DFT results

When ZnPtF5 [C2/c] is calculated with r²SCAN, the energy above hull is 133 meV/atom, the cohesive energy is 3.47 eV/atom, the density is 5.97 g/cm³ and the formation energy with spin-orbit coupling is -1.834 eV/atom.
When CuMgBr4 [C2/m] is calculated with r2SCAN+rVV10, the energy above hull is 40 meV/atom, the cohesive energy is 3.00 eV/atom and the density is 4.49 g/cm³.
We ran r2SCAN+rVV10 on Na3Nd3ZrSe8 [R-3m] (remark: 4f levels left out) and found that its energy above hull is 26 meV/atom and its density is 4.89 g/cm³.
Experimentally, NdFeO3 (Pnma) has a density of 6.96 g/cm³ (single crystal, X-ray density, X-ray diffraction). We ran r2SCAN+U on NdFeO3 [Pnma] (remark: 4f levels left out) and found that its energy above hull is 0.0 meV/atom, its density is 6.90 g/cm³ and its net moment without 4f moments is 0.00 μB per formula unit.